(100) BiIn2S4 surface (P4/nnc, No. 126), 2 S termination above BiIn2 by r2SCAN+rVV10 → offset of the empty surface band minimum below the bulk CBM 0.17 eV, isotropic part of the surface stress tensor (positive for tension) 0.0 N/m
(010) chromium niobate surface (C2/m, No. 12), CrNbO4 termination above CrNbO4 by r2SCAN+U → offset of the empty surface band minimum below the bulk CBM 0.34 eV, isotropic part of the surface stress tensor (positive for tension) 1.4 N/m
(110) LaMg2NbN4 surface (Pmn21, No. 31), La termination above N by r²SCAN → offset of the empty surface band minimum below the bulk CBM 0.56 eV, isotropic part of the surface stress tensor (positive for tension) 1.0 N/m
Sr3Sc2O5Te (P4/mmm), (001) surface, ending in half a plane of Te over Sr by r²SCAN → offset of the empty surface band minimum below the bulk CBM 0.92 eV, isotropic part of the surface stress tensor (positive for tension) 0.5 N/m
(151) Ba4In2O7 surface (Cmcm, No. 63), half a layer of Ba termination above InO2 by r2SCAN+rVV10 → offset of the empty surface band minimum below the bulk CBM 1.01 eV, isotropic part of the surface stress tensor (positive for tension) 1.6 N/m
Dy2O2(CN2) (P-3m1, No. 164), (0001) facet, O termination above Dy by r²SCAN (remark: 4f levels left out) → offset of the empty surface band minimum below the bulk CBM 0.19 eV, isotropic part of the surface stress tensor (positive for tension) 4.8 N/m